With DFT-r2SCAN, we obtain for the (100) surface of SrCu2Ga3 (Cmcm) (remark: on the SrGa side of (100), with the saddle 0.06 eV below the gas) a dissociative adsorption barrier of gas-phase NH3 (r2SCAN) of 0.00 eV.

Calculations on triclinic ReSrON2 (P1, No. 1) with DFT-r2SCAN yield a ΔH_f of -1.33 eV/atom.

Calculations on orthorhombic GaIn3Ba (Cmcm, No. 63) with DFT-r2SCAN yield a Ba-site V_zz of 3.32 ×10²¹ V/m², an EFG asymmetry parameter η at the Ba site of 0.00, a magnitude of the Ba quadrupole coupling constant of 19.0 MHz, a highest Ba NQR frequency of 9.48 MHz, a Ga-site V_zz of -1.57 ×10²¹ V/m² and an EFG asymmetry parameter η at the Ga site of 0.57.

With r2SCAN+rVV10 with HSE06 band edges, we obtain for a Te substitutional on Sb in wurtzite InSb (growth conditions giving the lowest defect formation energy) a charge-state +1 formation energy (E_F at the VB maximum) of -0.07 eV and a charge-state 0 formation energy (E_F at the VB maximum) of 0.30 eV.

Calculations on monoclinic PdLa2Si2 (C2/m, No. 12) with DFT-r2SCAN yield a Si 3p PDOS per atom integrated over occupied states of 2.9 and a Si 3p-band center vs. E_F (occupied states) of -2.40 eV.

With r2SCAN+U, we obtain for cubic MnAc2LiO6 (Fm-3m, No. 225) a size of the spin moment per manganese atom with spin-orbit interaction included of 2.54 μ_B, a size of the spin moment per oxygen atom with spin-orbit interaction included of 0.14 μ_B and a total spin moment M_spin with spin–orbit coupling (SOC) of 2.06 μB per formula unit.

Calculations on a Tl substitutional on Pb in triclinic Pb2B2O5 (P1, No. 1) (Wyckoff position 1a (0.57, 0.95, 0.86)) with DD-RSH-CAM (remark: further charges may be stable) yield an E(1+/1−) - E_VBM of 1.52 eV and an E_CBM - E(1+/1−) of 3.19 eV.

Calculations on free carriers (electrons) in tetragonal Sc2Ba3O5Se (P4/mmm, No. 123) with r2SCAN + SOC yield a peak thermoelectric power factor per relaxation time at 300 K for a thermopower magnitude of 100 μV/K or more of 3.8 ×10¹⁰ W/(m K² s).

With r2SCAN+rVV10, we obtain for tetragonal Ag3CuBa2Sb4 (P-4m2, No. 115) a magnitude of the Cu quadrupole coupling constant of 0.852 MHz and a highest Cu NQR frequency of 0.426 MHz.

With HSE06 + SOC, we obtain for valence-band holes in tetragonal ZnBa2F6 (I4/mmm, No. 139) a maximum S²σ/τ at 300 K of 24 ×10¹⁰ W/(m K² s), a maximum S²σ/τ at 600 K of 33 ×10¹⁰ W/(m K² s) and a maximum S²σ/τ at 900 K of 37 ×10¹⁰ W/(m K² s).

Calculations on monoclinic Zn5AuNi6 (P2/m, No. 10) with DFT-PBEsol yield a calculated band-gap energy of 0.00 eV.

With DFT-r2SCAN, we obtain for tetragonal InPt2Ti2 (P4/mbm, No. 127) an interband ε_2 averaged over 800–2500 nm of 38.

With r2SCAN+rVV10 with HSE06 band edges, we obtain for zinc orthostannate (010) (Imma) [spinel (110)] grown on cuprous oxide (110) (Pn-3m) a valence band offset ΔE_v (positive if lower in Cu2O) of -1.55 eV and a conduction band offset ΔE_c (positive if lower in Cu2O) of -0.683 eV.

Calculations on orthorhombic Ni4Ir2MoW (Amm2, No. 38) with DFT-HSE06 yield a calculated band-gap energy of 0.00 eV.

Calculations on the interface of CdS1−xTex (x = 0.75) with MgS1−xTex (x = 0.875), coherently strained to (110)-oriented Cd0.5Mg0.5Te with HSE06 + SOC yield a conduction band offset ΔE_c (positive if lower in CdS0.25Te0.75) of 1.079 eV, a valence band offset ΔE_v (positive if lower in MgS0.125Te0.875) of 0.519 eV, a calculated band gap of CdS0.25Te0.75 of 1.011 eV and a calculated band gap of MgS0.125Te0.875 of 2.608 eV.

Calculations on ThNCl (P4/nmm) (at 300 K) with DFT-r2SCAN yield a lattice thermal conductivity along the a axis within a single 100 nm grain of 8.6 W/(m K), an intragrain lattice thermal conductivity along b for a grain size of 100 nm of 8.6 W/(m K) and a grain-interior phonon thermal conductivity parallel to c at 100 nm grain size of 1.2 W/(m K).

Calculations on Sr3Ag2Fe2O5S2 (I4/mmm) with DFT-HSE06 yield a calculated band-gap energy of 2.52 eV.

Calculations on orthorhombic ordered La2In0.75Ga0.25 (Cmc21, No. 36) with DFT-r2SCAN yield an average Bader charge of La of 0.89 e, an average Bader charge of In of -1.79 e and an average Bader charge of Ga of -1.79 e.

With r2SCAN+U, we obtain for orthorhombic W2SrO6 (Pbcn, No. 60) (temperature: 300) (remark: without scattering by spins) a lattice thermal conductivity along the most conductive direction at 300 K (BTE, r2SCAN+U) of 5.98 W/(m K), an average lattice thermal conductivity of the isotopically pure crystal at 300 K (BTE, r2SCAN+U) of 4.37 W/(m K), a κ_L along a at 300 K (BTE, r2SCAN+U) of 3.20 W/(m K), a r2SCAN+U phonon thermal conductivity in the b direction at 300 K from the Boltzmann transport equation of 3.82 W/(m K) and a κ_ph ∥ c (300 K, BTE, r2SCAN with Hubbard U) of 5.98 W/(m K).

Calculations on orthorhombic Zn2Ca (Imma, No. 74) with r2SCAN+rVV10 yield an atomisation energy per atom of 2.17 eV/atom.

Calculations on cubic BiLa3O6 (Ia-3, No. 206) with DFT-r2SCAN yield a cell volume per atom of 18.1 Å³ per atom.

Calculations on triclinic WFeMn2O6 (P1, No. 1) with GW (G0W0@HSE06) yield a calculated E_g^dir of 2.15 eV, a calculated band gap including spin-orbit coupling of 1.97 eV, a QP weight at the VBM of 0.71 and a quasiparticle weight at the conduction band minimum of 0.78.

Calculations on rhombohedral Ni2SrTeO6 (R3, No. 146) with r2SCAN+U yield a cell volume per atom of 11.7 Å³ per atom.

Calculations on trigonal SnAs4Se7 (P-3m1, No. 164) with DFT-HSE06 yield a calculated band-gap energy of 0.49 eV.